Computed values

1. Ga12NiLa2 (P4/nbm): DFT-r2SCAN states at the Fermi level 0.24 per eV per atom
2. InLaBa (P4/nmm): DFT-r2SCAN states at the Fermi level per eV per atom of its element (Ba 5d) 0.29, states at the Fermi level per eV per atom of its element (La 5d) 0.69, states at the Fermi level per eV per atom of its element (La 4f) 0.057, states at the Fermi level per eV per atom of its element (In 5s) 0.009, states at the Fermi level per eV per atom of its element (In 5p) 0.38
3. NiMnO2 (Cmmm), external pressure of 12 GPa: rigid-ion Morse (force field) lowest optical phonon at the zone centre (negative if imaginary) 162.3 cm⁻¹
4. alpha-Al2O3, complex formed by gallium on the aluminum site and silicon on the aluminum site: DFT-HSE06 net spin moment (charge +1) 0 μB, net spin moment (charge -1) 0 μB
5. AgYS2 (P2/m): DFT-HSE06 calculated band gap 2.99 eV
6. K2ZnGeS4 (I-4): DFT-r2SCAN net moment 0.00 μB per atom
7. AlIrCoZr (F-43m): DFT-r2SCAN energy of formation -0.81 eV per atom
8. ZnZr2Y (P4mm), neutral zinc vacancy, 32-atom supercell, referenced to the pure elements: DFT-r2SCAN defect formation energy 1.44 eV
9. GaCa11Sb9 (Iba2): r2SCAN+rVV10 distance to the next valence band 0.00 eV
10. SnSrSi3O9 (P-6c2), lithium on the strontium site, under the most favorable growth conditions for the defect: r2SCAN with HSE06 band edges (remark: further charges may be stable) formation energy with Fermi level in mid gap 1.31 eV
11. Pd2V (Immm): DFT-r2SCAN mean on site force constant (V) 118 N/m, mean on site force constant (Pd) 156 N/m
12. GaRbO2 (Pbca): DFT-r2SCAN nearest neighbours (Ga–O) 1.84 Å, nearest neighbours (Rb–O) 2.81 Å
13. CaNi3(P2O7)2 (P21/c): r2SCAN+U elastic constant (C11) 169 GPa, elastic constant (C12) 64.8 GPa, elastic constant (C13) 79.5 GPa, elastic constant (C22) 165 GPa, elastic constant (C23) 80.4 GPa, elastic constant (C33) 223 GPa
14. ZnCo3O7 (R-3): DFT-HSE06 calculated least direct gap 2.33 eV
15. CdCuAgSiS4 (I-4), sulfur vacancy: r2SCAN with HSE06 band edges unpaired electrons (charge +2) 0.00, unpaired electrons (charge 0) 0.00, unpaired electrons (charge -1) 1
16. Pd3Ta2S8 (Pbam): DFT-r2SCAN rms displacement along one axis at 0 K (Pd) 0.036 Å, rms displacement along one axis at 0 K (Ta) 0.030 Å, rms displacement along one axis at 0 K (S) 0.048 Å
17. K2Mg2Si2O7 (P-31m): DFT-r2SCAN highest phonon frequency 1017 cm-1, highest longitudinal phonon frequency at gamma 1017 cm-1, mean phonon frequency 426 cm-1, Debye temperature of the mean phonon frequency 816 K, widest phonon gap 152 cm-1, zero point energy 79.2 meV/atom
18. monoclinic YbO2H: DFT-r2SCAN electron density of states mass 21 m_e, effective density of conduction states at 300 K 2.3e+21 per cm³, distance to the next conduction band of its spin 0.00 eV, hole mass 4.3 m_e, hole density of states mass 6.6 m_e, effective density of valence states at 300 K 4.3e+20 per cm³
19. Ba4MgSi2N6 (Fddd), P on Si's site: DFT-HSE06 transition level above valence band (+1/0) 2.53 eV, transition level below conduction band (+1/0) 0.02 eV
20. CrAgTl2Cl6 (C2/m): r2SCAN+U+rVV10 energy of formation -1.18 eV per atom
21. bcc Al: DFT-r2SCAN mean Bader charge (Al) 0.00 e
22. CoAgF4 (P-1): r2SCAN+U energy above hull 62 meV/atom, density 4.92 g/cm³
23. SnTb2I2 (R-3m): r2SCAN+rVV10 electrons per atom (filled shells, Tb 5d) 2.0, band centre from the valence band top (filled shells, Tb 5d) -2.61 eV, electrons per atom (filled shells, Sn 5s) 1.4, band centre from the valence band top (filled shells, Sn 5s) -7.05 eV, electrons per atom (filled shells, Sn 5p) 3.3, band centre from the valence band top (filled shells, Sn 5p) -1.40 eV
24. Sn2PtSrSi (I4mm): DFT-r2SCAN permittivity at 633 nm (ε1) 6.0, permittivity at 633 nm (ε2) 18